MgAlF6 (No. 225) was studied in r²SCAN, where its vibrational entropy at 50 K equals 13.6 J/(mol K), its vibrational entropy at 100 K equals 49.6 J/(mol K), its vibrational entropy at 200 K equals 124.8 J/(mol K), its vibrational entropy at 298 K equals 185.6 J/(mol K), its vibrational entropy at 600 K equals 310.4 J/(mol K) and its vibrational entropy at 1000 K equals 408.8 J/(mol K).

Within r²SCAN, CsMnN2 (Cmce) is found to have a hull distance of 38 meV/atom, an E_coh of 3.74 eV atom⁻¹, a density of states at the Fermi energy of 0.24 per eV per atom, a γ_bare of 2.28 mJ/(mol K²) and a D_calc of 4.73 g/cm³.

Within PBEsol, W2IrPt (P4/mmm) is found to have a lowest Γ-point phonon frequency excluding acoustic modes (imaginary reported as negative) of 95.44 1/cm, an isotropically averaged linear thermal expansion coefficient (TEC) at 300 K of 6.167 10⁻⁶/K, a linear thermal expansion coefficient perpendicular to the c axis at 300 K of 6.422 10⁻⁶/K, a c-axis coefficient of thermal expansion (CTE) at 300 K of 5.657 10⁻⁶/K, a thermodynamic Grüneisen parameter γ_th at 300 K of 2.385 and a constant-pressure heat capacity at 300 K of 98.48 J/(mol K).

Within r²SCAN, VCrGe (No. 62) is found to have a hull distance of 60 meV/atom, an E_coh of 4.18 eV atom⁻¹, a density of states at the Fermi energy of 0.38 per eV per atom, a γ_bare of 2.70 mJ/(mol K²) and a D_calc of 6.85 g/cm³.

Within r2SCAN+rVV10, TaPdTe5 (No. 63) is found to have a hull distance of 0.0 meV/atom, an E_coh of 3.98 eV atom⁻¹, a density of states at the Fermi energy of 0.24 per eV per atom, a γ_bare of 3.99 mJ/(mol K²), a D_calc of 7.81 g/cm³ and an E_form (SOC) of -0.359 eV atom⁻¹.

Within r²SCAN, Y12Ru6In (No. 204) is found to have a hull distance of 65 meV/atom, an E_coh of 5.02 eV atom⁻¹, a density of states at the Fermi energy of 0.72 per eV per atom, a γ_bare of 32.1 mJ/(mol K²) and a D_calc of 6.18 g/cm³.

NbPt2Ge3 (No. 6) was studied in PBEsol+DMFT, where its electronic specific heat coefficient C_el/T equals 6.564 mJ/(mol K²).

PtAg8 (No. 139) was studied in r²SCAN, where its hull distance equals 9 meV/atom, its E_coh equals 3.20 eV atom⁻¹, its density of states at the Fermi energy equals 0.25 per eV per atom, its γ_bare equals 5.22 mJ/(mol K²), its D_calc equals 11.51 g/cm³ and its E_form (SOC) equals -0.006 eV atom⁻¹.

Within r²SCAN, ScAl2Si2 (No. 164) is found to have a lowest Γ-point phonon frequency excluding acoustic modes (imaginary reported as negative) of 162.1 1/cm, an isotropically averaged linear thermal expansion coefficient (TEC) at 300 K of 10.29 10⁻⁶/K, a thermodynamic Grüneisen parameter γ_th at 300 K of 1.364, a constant-pressure heat capacity at 300 K of 111.05 J/(mol K) and an absolute entropy at 298.15 K of 122.10 J/(mol K).

Within PBEsol+DMFT, Ni3Ag7 (No. 12) is found to have an electronic specific heat coefficient C_el/T of 26.41 mJ/(mol K²).

Within PBEsol+DMFT, W2NiAl3 (No. 166) is found to have an electronic specific heat coefficient C_el/T of 6.426 mJ/(mol K²).

Within PBEsol+DMFT, VWAl (No. 107) is found to have an electronic specific heat coefficient C_el/T of 4.563 mJ/(mol K²).